Calculated properties

Calculations on MgCo2MnO6 in R3 (temperature: 300) with Boltzmann equation in r²SCAN+U yield a mean width of the phonons, as a share of their frequency, at 300 K by the Boltzmann equation in r2SCAN+U of 0.56 % and a share of the lattice thermal conductivity that is tunnelling between modes at 300 K by the Boltzmann equation in r2SCAN+U of 0.49 %. Calculations on the Co(Pt) defect in CdPtGeO5 in C2/c with HSE06 yield a transition level above valence band (0/-1) of 0.32 eV, a transition level below conduction band (0/-1) of 2.04 eV, a transition level above valence band (-1/-2) of 1.68 eV and a transition level below conduction band (-1/-2) of 0.68 eV. Calculations on TaS2H in R3m with MACE-MPA-0+D3(BJ) (machine-learned potential) (remark: without LO-TO splitting) yield a highest zone-center phonon of 1460 cm⁻¹. With PBEsol, we obtain for Li4Cl3Br in Pm-3m a lowest optical phonon at the zone centre (negative if imaginary) of 94.76 cm⁻¹. With r²SCAN+rVV10 shifted to the HSE06 gap, we obtain for (Br5)(AsF6) in C2/c a computed onset above band gap of 0.32 eV, an onset of direct absorption at 10 per μm of 3.42 eV, a direct absorption at 589 nm of 0.00 per μm and an efficiency of an ideal solar cell 0.5 μm thick by direct absorption of 4.7 %. With r²SCAN, we obtain for SrAg10Zn2 in Fmmm an electrons per atom (filled shells, Ag 4d) of 9.9, a band centre from the Fermi level (filled shells, Ag 4d) of -4.90 eV, an electrons per atom (filled shells, Zn 3d) of 10 and a band centre from the Fermi level (filled shells, Zn 3d) of -7.67 eV. With r²SCAN+rVV10, we obtain for I41/a ZrGeO4(001) on Pnna GeAsSe(001) a work of separation of 0.492 J/m², a shortest distance across of 2.99 Å and an interface dipole of 0.735 eV. Calculations on La5In3S in P-1 with r²SCAN yield an electrons per atom (filled shells, In 5p) of 2.2, a band centre from the Fermi level (filled shells, In 5p) of -1.11 eV, an electrons per atom (filled shells, S 3p) of 4.4 and a band centre from the Fermi level (filled shells, S 3p) of -4.31 eV. Calculations on p-type conduction in In2SiTe6 in C2/c with HSE06 with spin–orbit coupling yield a Seebeck coefficient at 900 K (doping 1e+18 per cm³) of 602 μV/K, a Seebeck coefficient at 900 K (doping 1e+19 per cm³) of 527 μV/K, a Seebeck coefficient at 900 K (doping 1e+20 per cm³) of 329 μV/K and a Seebeck coefficient at 900 K (doping 1e+21 per cm³) of 130 μV/K. With r²SCAN, we obtain for SrFe2Ge2 in C2/m a resistivity times mean free path along worst axis of 59.6 ×10⁻¹⁶ Ω m². Calculations on MgNb2S4 in Pnnm with r²SCAN yield a hole mass (along c) of 0.48 m_e, a hole mass (along b) of 0.59 m_e and a hole mass (along a) of 0.60 m_e. With r²SCAN shifted to the HSE06 gap, we obtain for Ho2CrS4 in Pca21 (remark: 4f levels left out) a computed onset above band gap of 0.30 eV, an onset of direct absorption at 10 per μm of 1.82 eV, a direct absorption at 589 nm of 22 per μm and an efficiency of an ideal solar cell 0.5 μm thick by direct absorption of 25.7 %.